Computed values

Crystal & Space group & Method & Remark & B/G ratio & Speed of longitudinal sound waves [km s⁻¹] & Shear sound velocity [km s⁻¹] & Debye velocity [km s⁻¹] & Debye temperature [K] & κ$_L$,min [W m⁻¹ K⁻¹] \\
\hline
Pd1 Sn1 Te4 & P2/m & r2SCAN+rVV10 & metallic, and in good metals electrons carry most of the heat & 2.58 & 3.36 & 1.70 & 1.91 & 188 & 0.41 \\
ordered Ba$_2$Ge$_{0.5}$Si$_{0.5}$S$_4$ & Pmc2$_1$ & r2SCAN+rVV10 & - & 2.40 & 3.92 & 2.03 & 2.27 & 227 & 0.50 \\
Fe1 N4 Ti6 & Cmcm & DFT (r2SCAN) & metallic, and in good metals electrons carry most of the heat & 1.56 & 9.01 & 5.29 & 5.87 & 789 & 2.2 \\
Ca6 Mg5 Zn1 & Cmmm & DFT (r2SCAN) & metallic, and in good metals electrons carry most of the heat & 1.64 & 5.03 & 2.92 & 3.24 & 310 & 0.62 \\